{"formula": "ZrTlB", "sg": "P-6m2", "xc": "DFT (r2SCAN)", "density [g/cm³]": 9.71, "cohesive energy [eV/atom]": 5.19, "states at Fermi level [per eV per atom]": 0.40}
{"formula": "Bi2TeBr", "sg": "R-3m", "xc": "rev-vdW-DF2", "theoretical band gap [eV]": 0.00}
{"formula": "ZrY2Ge2", "sg": "P4/mbm, No. 127", "xc": "DFT (r2SCAN)", "remark": "the magnetic order is undecided", "largest atomic moment [μB]": 0.37, "magnetisation [T]": 0.00, "size of the spin polarisation at Fermi level [%]": 0.0, "lead of parallel spins over the best other order [meV per magnetic atom]": -1.7}
{"formula": "Fe3O4", "sg": "Imma, No. 74", "xc": "r²SCAN+U", "density [g/cm³]": 5.11, "measured": "Fe3O4 (inverse spinel, Fd-3m): density = 5.2 g/cm³"}
{"formula": "HPbOCl", "sg": "C2/m", "xc": "PBE0@PBE", "theoretical smallest direct gap [eV]": 4.458}
{"formula": "AcKPo2", "sg": "P3m1, No. 156", "xc": "r²SCAN+rVV10", "density [g/cm³]": 5.80, "cohesive energy [eV/atom]": 3.80}
{"formula": "Rh2LaB2C", "sg": "I4/mmm, No. 139", "xc": "DFT (PBEsol)", "resistivity at 300 K [μΩ cm]": 17.0}
{"formula": "half-Heusler SnPtZr", "xc": "hybrid DFT (HSE06)", "theoretical band gap [eV]": 1.30}
{"formula": "LiNiN", "sg": "Pmc21", "xc": "DFT (r2SCAN)", "largest atomic moment [μB]": 0.83, "magnetisation [T]": 0.00, "lead of parallel spins over the best other order [meV per magnetic atom]": -93}
{"formula": "NbScC2", "sg": "P63/mmc, No. 194", "xc": "DFT (r2SCAN)", "density [g/cm³]": 5.71, "cohesive energy [eV/atom]": 7.05, "states at Fermi level [per eV per atom]": 0.16}
{"formula": "TiO2", "sg": "P42/mnm", "case": "on the lattice of GeO2", "xc": "GW (G₀W₀@PBE)", "theoretical band gap [eV]": 3.41, "measured": "unstrained TiO2 (rutile, P42/mnm): band gap = 3.0 eV (bulk)"}
{"formula": "Mn2TcP2", "sg": "P42/nmc, No. 137", "xc": "DFT (r2SCAN)", "volume [Å³/atom]": 13.3}